Computed values

Within DFT (r2SCAN), Sn-119 Mossbauer data on Ba$_{2}$CuZn$_{3}$Sn$_{4}$ in P$\bar{4}$m2, #115 is found to have a ⟨δ⟩ relative to CaSnO$_{3}$ or SnO$_{2}$ of 2.07 mm/s.
Within r²SCAN+rVV10, AgReCl$_{4}$ in P$\bar{1}$, #2 is found to have a number of 4d electrons per silver atom in filled states of 9.9, a mean energy of the filled silver 4d states measured from the valence band edge of -2.20 eV, a number of 5d electrons per rhenium atom in filled states of 5.2, a mean energy of the filled rhenium 5d states measured from the valence band edge of -3.39 eV, a number of 3p electrons per chlorine atom in filled states of 5.4 and a mean energy of the filled chlorine 3p states measured from the valence band edge of -3.34 eV.
Rb$_{2}$ZrI$_{6}$ in Fm$\bar{3}$m, #225 was studied in AM05, where its theoretical band gap equals 1.76 eV.
amorphous Al78Ge17Si5 oxide was studied in r²SCAN+rVV10 (remark: a learned potential made the glass), where its mass per unit volume equals 3.475 g/cm3, its elastic modulus equals 142.381 GPa, its ⟨CN_cation⟩ equals 4.628, its bond length averaged over all bonds equals 1.806 angstrom and its ΔE$_{form}$ equals -2.909 eV per atom.